Computed values

At the HSE06 + spin-orbit coupling level, holes in Gd2S3-type Sc2O3 (Pnma) shows a Seebeck coefficient at room temperature and a carrier concentration of 1e+18 cm⁻³ of 664 μV K⁻¹, a Seebeck coefficient at room temperature and a carrier concentration of 1e+19 cm⁻³ of 468 μV K⁻¹, a Seebeck coefficient at room temperature and a carrier concentration of 1e+20 cm⁻³ of 281 μV K⁻¹ and a Seebeck coefficient at room temperature and a carrier concentration of 1e+21 cm⁻³ of 106 μV K⁻¹.
At the HSE06 + spin-orbit coupling level, holes in SrBr2 (Pnma) shows a Seebeck coefficient at room temperature and a carrier concentration of 1e+18 cm⁻³ of 624 μV K⁻¹, a Seebeck coefficient at room temperature and a carrier concentration of 1e+19 cm⁻³ of 428 μV K⁻¹, a Seebeck coefficient at room temperature and a carrier concentration of 1e+20 cm⁻³ of 248 μV K⁻¹ and a Seebeck coefficient at room temperature and a carrier concentration of 1e+21 cm⁻³ of 102 μV K⁻¹.
According to r²SCAN + spin-orbit coupling, holes in Ba2S3 (I41md, #109) has a Seebeck coefficient at room temperature and a carrier concentration of 1e+18 cm⁻³ of 639 μV K⁻¹, a Seebeck coefficient at room temperature and a carrier concentration of 1e+19 cm⁻³ of 441 μV K⁻¹, a Seebeck coefficient at room temperature and a carrier concentration of 1e+20 cm⁻³ of 243 μV K⁻¹ and a Seebeck coefficient at room temperature and a carrier concentration of 1e+21 cm⁻³ of 62 μV K⁻¹.
According to HSE06 + spin-orbit coupling, holes in BaCa2S3 (P-3m1, #164) has a Seebeck coefficient at room temperature and a carrier concentration of 1e+18 cm⁻³ of 478 μV K⁻¹, a Seebeck coefficient at room temperature and a carrier concentration of 1e+19 cm⁻³ of 288 μV K⁻¹ and a Seebeck coefficient at room temperature and a carrier concentration of 1e+20 cm⁻³ of 142 μV K⁻¹.
According to HSE06 + spin-orbit coupling, holes in Mg2CdZnO4 (I-42m) has a Seebeck coefficient at room temperature and a carrier concentration of 1e+18 cm⁻³ of 670 μV K⁻¹, a Seebeck coefficient at room temperature and a carrier concentration of 1e+19 cm⁻³ of 472 μV K⁻¹, a Seebeck coefficient at room temperature and a carrier concentration of 1e+20 cm⁻³ of 278 μV K⁻¹ and a Seebeck coefficient at room temperature and a carrier concentration of 1e+21 cm⁻³ of 117 μV K⁻¹.
According to HSE06 + spin-orbit coupling, conduction electrons in O14Tl3V5 (P31m, #157) has a Seebeck coefficient at room temperature and a carrier concentration of 1e+18 cm⁻³ of -686 μV K⁻¹, a Seebeck coefficient at room temperature and a carrier concentration of 1e+19 cm⁻³ of -488 μV K⁻¹, a Seebeck coefficient at room temperature and a carrier concentration of 1e+20 cm⁻³ of -292 μV K⁻¹ and a Seebeck coefficient at room temperature and a carrier concentration of 1e+21 cm⁻³ of -108 μV K⁻¹.
At the r²SCAN + spin-orbit coupling level, holes in AlF6LiYb (P-31c, #163) (remark: The undoped crystal's own electrons and holes change the coefficient by 10 μV/K or more up to 10²¹ per cm³ at 300 K, up to 10²¹ at 600 K and up to 10²¹ at 900 K, and the second set's often at heavier doping and lower temperature too. Those values, of which some even have their sign reversed, hang on the overlap, and on giving electrons and holes the same relaxation time. r2SCAN can close a real gap; The holes are so heavy that they may hop rather than move in bands, which the calculation assumes) shows a Seebeck coefficient at room temperature and a carrier concentration of 1e+18 cm⁻³ of -37 μV K⁻¹, a Seebeck coefficient at room temperature and a carrier concentration of 1e+19 cm⁻³ of -37 μV K⁻¹, a Seebeck coefficient at room temperature and a carrier concentration of 1e+20 cm⁻³ of -38 μV K⁻¹ and a Seebeck coefficient at room temperature and a carrier concentration of 1e+21 cm⁻³ of -51 μV K⁻¹.
According to r²SCAN + spin-orbit coupling, conduction electrons in BaFSbSe2 (P-1, #2) has a Seebeck coefficient at room temperature and a carrier concentration of 1e+18 cm⁻³ of -483 μV K⁻¹, a Seebeck coefficient at room temperature and a carrier concentration of 1e+19 cm⁻³ of -285 μV K⁻¹, a Seebeck coefficient at room temperature and a carrier concentration of 1e+20 cm⁻³ of -100 μV K⁻¹ and a Seebeck coefficient at room temperature and a carrier concentration of 1e+21 cm⁻³ of -46 μV K⁻¹.
At the r²SCAN + spin-orbit coupling level, holes in BaF8Sc2 (C2/m, #12) (remark: The holes are so heavy that they may hop rather than move in bands, which the calculation assumes) shows a Seebeck coefficient at room temperature and a carrier concentration of 1e+18 cm⁻³ of 824 μV K⁻¹, a Seebeck coefficient at room temperature and a carrier concentration of 1e+19 cm⁻³ of 625 μV K⁻¹, a Seebeck coefficient at room temperature and a carrier concentration of 1e+20 cm⁻³ of 427 μV K⁻¹ and a Seebeck coefficient at room temperature and a carrier concentration of 1e+21 cm⁻³ of 226 μV K⁻¹.
According to HSE06 + spin-orbit coupling, conduction electrons in AsMgPSi (Cc, #9) has a Seebeck coefficient at room temperature and a carrier concentration of 1e+18 cm⁻³ of -356 μV K⁻¹, a Seebeck coefficient at room temperature and a carrier concentration of 1e+19 cm⁻³ of -171 μV K⁻¹ and a Seebeck coefficient at room temperature and a carrier concentration of 1e+20 cm⁻³ of -50 μV K⁻¹.
According to r²SCAN + spin-orbit coupling, conduction electrons in vendidaite (Al2(SO4)(OH)3Cl·6H2O) has a Seebeck coefficient at room temperature and a carrier concentration of 1e+18 cm⁻³ of -404 μV K⁻¹, a Seebeck coefficient at room temperature and a carrier concentration of 1e+19 cm⁻³ of -214 μV K⁻¹ and a Seebeck coefficient at room temperature and a carrier concentration of 1e+20 cm⁻³ of -68 μV K⁻¹.
At the HSE06 + spin-orbit coupling level, conduction electrons in BaO10Si3Y2 (P21/m, #11) shows a Seebeck coefficient at room temperature and a carrier concentration of 1e+18 cm⁻³ of -393 μV K⁻¹, a Seebeck coefficient at room temperature and a carrier concentration of 1e+19 cm⁻³ of -203 μV K⁻¹ and a Seebeck coefficient at room temperature and a carrier concentration of 1e+20 cm⁻³ of -67 μV K⁻¹.
According to HSE06 + spin-orbit coupling, holes in CaMg5Se6 (C2/m, #12) has a Seebeck coefficient at room temperature and a carrier concentration of 1e+18 cm⁻³ of 532 μV K⁻¹, a Seebeck coefficient at room temperature and a carrier concentration of 1e+19 cm⁻³ of 337 μV K⁻¹, a Seebeck coefficient at room temperature and a carrier concentration of 1e+20 cm⁻³ of 158 μV K⁻¹ and a Seebeck coefficient at room temperature and a carrier concentration of 1e+21 cm⁻³ of 48 μV K⁻¹.
According to r²SCAN + spin-orbit coupling, holes in O2Si (P21/c, #14) has a Seebeck coefficient at room temperature and a carrier concentration of 1e+18 cm⁻³ of 652 μV K⁻¹, a Seebeck coefficient at room temperature and a carrier concentration of 1e+19 cm⁻³ of 454 μV K⁻¹, a Seebeck coefficient at room temperature and a carrier concentration of 1e+20 cm⁻³ of 263 μV K⁻¹ and a Seebeck coefficient at room temperature and a carrier concentration of 1e+21 cm⁻³ of 116 μV K⁻¹.
At the r²SCAN + spin-orbit coupling level, electrons in HgCd2O3 (Imm2) (remark: The undoped crystal's own electrons and holes change the coefficient by 10 μV/K or more up to 10¹⁹ per cm³ at 300 K, up to 10¹⁹ at 600 K and up to 10²⁰ at 900 K, and the second set's often at heavier doping and lower temperature too. Those values hang on the gap, and on giving electrons and holes the same relaxation time. r2SCAN usually makes a gap too narrow. HSE06 gives these bands a gap of 0.29 eV) shows a Seebeck coefficient at room temperature and a carrier concentration of 1e+18 cm⁻³ of -97 μV K⁻¹, a Seebeck coefficient at room temperature and a carrier concentration of 1e+19 cm⁻³ of -122 μV K⁻¹ and a Seebeck coefficient at room temperature and a carrier concentration of 1e+20 cm⁻³ of -44 μV K⁻¹.
At the r²SCAN + spin-orbit coupling level, conduction electrons in DySb (Fm-3m, #225) (remark: The undoped crystal's own electrons and holes change the coefficient by 10 μV/K or more up to 10²⁰ per cm³ at 300 K, up to 10²¹ at 600 K and up to 10²¹ at 900 K, and the second set's often at heavier doping and lower temperature too. Those values hang on the overlap, and on giving electrons and holes the same relaxation time. r2SCAN can close a real gap. In the DFT code and without spin-orbit coupling, HSE06 gives these bands no gap) shows a Seebeck coefficient at room temperature and a carrier concentration of 1e+18 cm⁻³ of -7 μV K⁻¹, a Seebeck coefficient at room temperature and a carrier concentration of 1e+19 cm⁻³ of -7 μV K⁻¹, a Seebeck coefficient at room temperature and a carrier concentration of 1e+20 cm⁻³ of -7 μV K⁻¹ and a Seebeck coefficient at room temperature and a carrier concentration of 1e+21 cm⁻³ of -10 μV K⁻¹.
At the r²SCAN + spin-orbit coupling level, holes in Al2Cu3GaSe6 (C2, #5) (remark: The undoped crystal's own electrons and holes change the coefficient by 10 μV/K or more up to 10¹⁸ per cm³ at 900 K, and the second set's often at heavier doping and lower temperature too. Those values hang on the gap, and on giving electrons and holes the same relaxation time. r2SCAN usually makes a gap too narrow. HSE06 gives these bands a gap of 1.87 eV) shows a Seebeck coefficient at room temperature and a carrier concentration of 1e+18 cm⁻³ of 498 μV K⁻¹, a Seebeck coefficient at room temperature and a carrier concentration of 1e+19 cm⁻³ of 310 μV K⁻¹, a Seebeck coefficient at room temperature and a carrier concentration of 1e+20 cm⁻³ of 164 μV K⁻¹ and a Seebeck coefficient at room temperature and a carrier concentration of 1e+21 cm⁻³ of 68 μV K⁻¹.
According to HSE06 + spin-orbit coupling, electrons in Mg2AlTaN4 (Pmn21) has a Seebeck coefficient at room temperature and a carrier concentration of 1e+18 cm⁻³ of -485 μV K⁻¹, a Seebeck coefficient at room temperature and a carrier concentration of 1e+19 cm⁻³ of -290 μV K⁻¹, a Seebeck coefficient at room temperature and a carrier concentration of 1e+20 cm⁻³ of -127 μV K⁻¹ and a Seebeck coefficient at room temperature and a carrier concentration of 1e+21 cm⁻³ of -51 μV K⁻¹.
At the r²SCAN + spin-orbit coupling level, conduction electrons in AgHgO4V (C2, #5) shows a Seebeck coefficient at room temperature and a carrier concentration of 1e+18 cm⁻³ of -546 μV K⁻¹, a Seebeck coefficient at room temperature and a carrier concentration of 1e+19 cm⁻³ of -350 μV K⁻¹, a Seebeck coefficient at room temperature and a carrier concentration of 1e+20 cm⁻³ of -166 μV K⁻¹ and a Seebeck coefficient at room temperature and a carrier concentration of 1e+21 cm⁻³ of -56 μV K⁻¹.
At the r²SCAN + spin-orbit coupling level, holes in LaCuTeS (P21/c) (remark: The undoped crystal's own electrons and holes change the coefficient by 10 μV/K or more up to 10¹⁸ per cm³ at 600 K and up to 10¹⁹ at 900 K, and the second set's often at heavier doping and lower temperature too. Those values hang on the gap, and on giving electrons and holes the same relaxation time. r2SCAN usually makes a gap too narrow. HSE06 gives these bands a gap of 0.87 eV) shows a Seebeck coefficient at room temperature and a carrier concentration of 1e+18 cm⁻³ of 383 μV K⁻¹, a Seebeck coefficient at room temperature and a carrier concentration of 1e+19 cm⁻³ of 199 μV K⁻¹, a Seebeck coefficient at room temperature and a carrier concentration of 1e+20 cm⁻³ of 85 μV K⁻¹ and a Seebeck coefficient at room temperature and a carrier concentration of 1e+21 cm⁻³ of 34 μV K⁻¹.
According to HSE06 + spin-orbit coupling, holes in BS3Y (P21/c, #14) has a Seebeck coefficient at room temperature and a carrier concentration of 1e+18 cm⁻³ of 607 μV K⁻¹, a Seebeck coefficient at room temperature and a carrier concentration of 1e+19 cm⁻³ of 409 μV K⁻¹, a Seebeck coefficient at room temperature and a carrier concentration of 1e+20 cm⁻³ of 216 μV K⁻¹ and a Seebeck coefficient at room temperature and a carrier concentration of 1e+21 cm⁻³ of 71 μV K⁻¹.
At the r²SCAN + spin-orbit coupling level, holes in CuS3Sb (R-3, #148) (remark: The undoped crystal's own electrons and holes change the coefficient by 10 μV/K or more up to 10¹⁸ per cm³ at 300 K, up to 10¹⁹ at 600 K and up to 10²⁰ at 900 K, and the second set's often at heavier doping and lower temperature too. Those values, of which some even have their sign reversed, hang on the gap, and on giving electrons and holes the same relaxation time. r2SCAN usually makes a gap too narrow. HSE06 gives these bands a gap of 0.86 eV) shows a Seebeck coefficient at room temperature and a carrier concentration of 1e+18 cm⁻³ of 597 μV K⁻¹, a Seebeck coefficient at room temperature and a carrier concentration of 1e+19 cm⁻³ of 417 μV K⁻¹, a Seebeck coefficient at room temperature and a carrier concentration of 1e+20 cm⁻³ of 231 μV K⁻¹ and a Seebeck coefficient at room temperature and a carrier concentration of 1e+21 cm⁻³ of 76 μV K⁻¹.
At the r²SCAN + spin-orbit coupling level, conduction electrons in B12ClCs3H12 (R-3m, #166) shows a Seebeck coefficient at room temperature and a carrier concentration of 1e+18 cm⁻³ of -389 μV K⁻¹, a Seebeck coefficient at room temperature and a carrier concentration of 1e+19 cm⁻³ of -200 μV K⁻¹, a Seebeck coefficient at room temperature and a carrier concentration of 1e+20 cm⁻³ of -81 μV K⁻¹ and a Seebeck coefficient at room temperature and a carrier concentration of 1e+21 cm⁻³ of -33 μV K⁻¹.
At the r²SCAN + spin-orbit coupling level, conduction electrons in As2CaO7Sr (P-1, #2) shows a Seebeck coefficient at room temperature and a carrier concentration of 1e+18 cm⁻³ of -402 μV K⁻¹, a Seebeck coefficient at room temperature and a carrier concentration of 1e+19 cm⁻³ of -211 μV K⁻¹ and a Seebeck coefficient at room temperature and a carrier concentration of 1e+20 cm⁻³ of -68 μV K⁻¹.
At the r²SCAN + spin-orbit coupling level, electrons in SrZnHf2N4 (Cmcm) (remark: The undoped crystal's own electrons and holes change the coefficient by 10 μV/K or more up to 10¹⁸ per cm³ at 900 K, and the second set's often at heavier doping and lower temperature too. Those values hang on the gap, and on giving electrons and holes the same relaxation time. r2SCAN usually makes a gap too narrow. HSE06 gives these bands a gap of 1.57 eV) shows a Seebeck coefficient at room temperature and a carrier concentration of 1e+18 cm⁻³ of -447 μV K⁻¹, a Seebeck coefficient at room temperature and a carrier concentration of 1e+19 cm⁻³ of -253 μV K⁻¹, a Seebeck coefficient at room temperature and a carrier concentration of 1e+20 cm⁻³ of -92 μV K⁻¹ and a Seebeck coefficient at room temperature and a carrier concentration of 1e+21 cm⁻³ of -25 μV K⁻¹.
At the HSE06 + spin-orbit coupling level, conduction electrons in BiS6Sb3 (P21/m, #11) shows a Seebeck coefficient at room temperature and a carrier concentration of 1e+18 cm⁻³ of -429 μV K⁻¹, a Seebeck coefficient at room temperature and a carrier concentration of 1e+19 cm⁻³ of -234 μV K⁻¹ and a Seebeck coefficient at room temperature and a carrier concentration of 1e+20 cm⁻³ of -75 μV K⁻¹.
According to HSE06 + spin-orbit coupling, conduction electrons in ordered In2.5Ga0.5F4 (I-4, #82) has a Seebeck coefficient at room temperature and a carrier concentration of 1e+18 cm⁻³ of -540 μV K⁻¹, a Seebeck coefficient at room temperature and a carrier concentration of 1e+19 cm⁻³ of -343 μV K⁻¹, a Seebeck coefficient at room temperature and a carrier concentration of 1e+20 cm⁻³ of -160 μV K⁻¹ and a Seebeck coefficient at room temperature and a carrier concentration of 1e+21 cm⁻³ of -44 μV K⁻¹.
At the r²SCAN + spin-orbit coupling level, holes in Ag3S8TiY3 (R-3m, #166) (remark: The undoped crystal's own electrons and holes change the coefficient by 10 μV/K or more up to 10¹⁹ per cm³ at 900 K, and the second set's often at heavier doping and lower temperature too. Those values hang on the gap, and on giving electrons and holes the same relaxation time. r2SCAN usually makes a gap too narrow. HSE06 gives these bands a gap of 1.70 eV) shows a Seebeck coefficient at room temperature and a carrier concentration of 1e+18 cm⁻³ of 613 μV K⁻¹, a Seebeck coefficient at room temperature and a carrier concentration of 1e+19 cm⁻³ of 415 μV K⁻¹, a Seebeck coefficient at room temperature and a carrier concentration of 1e+20 cm⁻³ of 221 μV K⁻¹ and a Seebeck coefficient at room temperature and a carrier concentration of 1e+21 cm⁻³ of 52 μV K⁻¹.
According to HSE06 + spin-orbit coupling, holes in GePtSe3 (C2/m, #12) has a Seebeck coefficient at room temperature and a carrier concentration of 1e+18 cm⁻³ of 482 μV K⁻¹, a Seebeck coefficient at room temperature and a carrier concentration of 1e+19 cm⁻³ of 286 μV K⁻¹, a Seebeck coefficient at room temperature and a carrier concentration of 1e+20 cm⁻³ of 111 μV K⁻¹ and a Seebeck coefficient at room temperature and a carrier concentration of 1e+21 cm⁻³ of 19 μV K⁻¹.
According to r²SCAN + spin-orbit coupling, holes in AlF9Sc2 (P-3m1, #164) has a Seebeck coefficient at room temperature and a carrier concentration of 1e+18 cm⁻³ of 815 μV K⁻¹, a Seebeck coefficient at room temperature and a carrier concentration of 1e+19 cm⁻³ of 617 μV K⁻¹, a Seebeck coefficient at room temperature and a carrier concentration of 1e+20 cm⁻³ of 419 μV K⁻¹ and a Seebeck coefficient at room temperature and a carrier concentration of 1e+21 cm⁻³ of 220 μV K⁻¹.
At the HSE06 + spin-orbit coupling level, electrons in LiP5 (Pna21) shows a Seebeck coefficient at room temperature and a carrier concentration of 1e+18 cm⁻³ of -506 μV K⁻¹, a Seebeck coefficient at room temperature and a carrier concentration of 1e+19 cm⁻³ of -310 μV K⁻¹, a Seebeck coefficient at room temperature and a carrier concentration of 1e+20 cm⁻³ of -128 μV K⁻¹ and a Seebeck coefficient at room temperature and a carrier concentration of 1e+21 cm⁻³ of -59 μV K⁻¹.
According to HSE06 + spin-orbit coupling, electrons in SrGeSe2 (Pmc21) has a Seebeck coefficient at room temperature and a carrier concentration of 1e+18 cm⁻³ of -362 μV K⁻¹, a Seebeck coefficient at room temperature and a carrier concentration of 1e+19 cm⁻³ of -175 μV K⁻¹ and a Seebeck coefficient at room temperature and a carrier concentration of 1e+20 cm⁻³ of -50 μV K⁻¹.